- Pd$_5$CuAl$_6$ [Cmmm]: DFT-r2SCAN T$_{vis}$ of a 10 nm film 61 %, spectral extent of optical hyperbolicity 0.00 eV, interband ε$_2$ averaged over 800–2500 nm 17
- LiAlVF$_6$ [P-31c]: r²SCAN+U average net Bader charge per Li atom 0.94 e, average net Bader charge per Al atom 2.63 e, average net Bader charge per V atom 1.61 e, average net Bader charge per F atom -0.86 e